Computed values

* AgCuO₂ (No. 12): HSE06 + spin-orbit coupling hole mass in the heaviest direction 5.8 m_e, hole density of states mass 4.4 m_e, effective density of valence states at 300 K 2.3e+20 per cm³